Simulation summary

At the GGA-PBEsol level, In6GaNAs6 (space group R3m) shows a unit cell volume (hexagonal axes) of 1086 Å³ and a number of formula units Z of 3.
According to rev-vdW-DF2, Cs$_{2}$Sb (space group Pnma) has a unit cell volume of 1137 Å³ and a number of atoms in the cell of 24.
At the PET-OMat-S (machine-learned potential) level, RuCuAl2 (space group P4/mmm) shows a unit cell volume (4 atoms) of 53.68 Å³ and a volume per atom of 13.42 Å³.
At the MACE-MPA-0 (machine-learned potential) level, SrAgP (space group P6$_{3}$/mmc) shows a unit cell volume of 142.6 Å³, a number of atoms in the cell of 6 and a volume per atom of 23.77 Å³.
According to GFN1-xTB (tight binding), MoRu$_{9}$ (space group P$\bar{6}$m2) has a unit cell volume of 145.5 Å³ and a number of formula units Z of 1.
At the GGA-PBEsol level, Ag$_{2}$AuSbTe$_{4}$ (space group I$\bar{4}$2m) shows a unit cell volume of 507.9 Å³ and a number of atoms in the cell of 16.
According to HSE06+D3, ordered In$_{0.5}$Ga$_{0.5}$As$_{0.5}$P$_{0.5}$ (space group R3m) has a unit cell volume (hexagonal axes) of 280.7 Å³ and a number of atoms in the cell of 12.
According to PW91, Ag (space group Im-3m) has a unit cell volume of 36.11 Å³ and a number of atoms in the cell of 2.
According to LDA, Mo$_{5}$N$_{6}$ (space group P6$_{3}$/mcm) has a unit cell volume (22 atoms) of 221.5 Å³.
According to r²SCAN+rVV10, InNbTe$_{3}$ (space group Amm2) has a unit cell volume of 4240 Å³ and a number of formula units Z of 30.
At the r²SCAN+rVV10 level, Hf$_{4}$B$_{3}$C$_{2}$ (space group Cmcm) shows a unit cell volume (Z = 4) of 421.9 Å³.
According to r²SCAN, Ca$_{2}$YCu$_{3}$O$_{6}$ (space group C2/m) has a unit cell volume of 281.3 Å³, a number of formula units Z of 2 and a volume per atom of 11.72 Å³.
According to LAK, cubic indium monophosphide (space group F$\bar{4}$3m) has a unit cell volume (8 atoms) of 213.3 Å³.
According to r²SCAN+U, BiGaCrO5 (space group C2/c) has a unit cell volume of 385.9 Å³ and a number of formula units Z of 4.
According to GGA-PBE, Zr$_{2}$MoWSi$_{8}$ (space group C222) has a unit cell volume of 362.9 Å³ and a number of formula units Z of 2.
At the GGA-PBEsol level, ZnY$_{2}$GeO$_{6}$ (space group R$\bar{3}$) shows a unit cell volume (hexagonal axes, 30 atoms) of 333.4 Å³ and a volume per atom of 11.11 Å³.
At the r²SCAN+rVV10 level, zirconium disulphide (space group Cmc2$_{1}$) shows a unit cell volume of 277.6 Å³ and a number of formula units Z of 4.
At the GGA-PBEsol level, ZrFe4Pd (space group F-43m) shows a unit cell volume (24 atoms) of 312.1 Å³ and a volume per atom of 13.00 Å³.
According to GGA-PBE, Heusler VNi$_{2}$Sn (space group Fm$\bar{3}$m) has a unit cell volume (Z = 4) of 221.0 Å³.
According to r²SCAN, Ti$_{5}$Mn$_{4}$Pt (space group P4/mmm) has a unit cell volume (Z = 1) of 138.9 Å³ and a volume per atom of 13.89 Å³.
At the r²SCAN level, copper metagermanate (space group P2$_{1}$/c) shows a unit cell volume of 206.2 Å³ and a number of formula units Z of 4.
At the MACE-MPA-0 (machine-learned potential) level, TaNiSi$_{2}$ (space group I4/mmm) shows a unit cell volume of 107.8 Å³ and a number of atoms in the cell of 8.
At the r²SCAN level, Zn3(BO3)2 (space group P-1) shows a unit cell volume of 496.8 Å³ and a number of atoms in the cell of 44.
At the r²SCAN level, Ba$_{24}$Sr$_{5}$ (space group Cm) shows a unit cell volume (58 atoms) of 3773 Å³.
At the SevenNet-0 (machine-learned potential) level, Al$_{3}$GaTiO$_{8}$ (space group Cm) shows a unit cell volume (Z = 2) of 281.1 Å³.
At the GGA-PBE level, Hf2GeSiO8 (space group I-4) shows a unit cell volume (24 atoms) of 245.2 Å³.
According to r²SCAN, K$_{2}$ThAu$_{2}$Te$_{4}$ (space group C2/m) has a unit cell volume of 621.6 Å³ and a number of atoms in the cell of 18.
According to PBE+U, GdRh$_{3}$Hg$_{3}$Ge$_{4}$ (space group P$\bar{6}$m2) has a unit cell volume (Z = 1) of 207.7 Å³.
According to GGA-PBEsol, CaCu5-type LaCo$_{5}$ has a unit cell volume of 82.51 Å³ and a number of formula units Z of 1.
At the r²SCAN level, Li$_{2}$ScZrPd$_{2}$ (space group P4mm) shows a unit cell volume (Z = 1) of 106.1 Å³.
According to r²SCAN, La$_{3}$Pt$_{2}$AuIn$_{3}$ (space group P$\bar{6}$2m) has a unit cell volume of 219.7 Å³ and a number of atoms in the cell of 9.
According to r²SCAN, UNiRuPt (space group Pmmm) has a unit cell volume of 62.16 Å³ and a number of atoms in the cell of 4.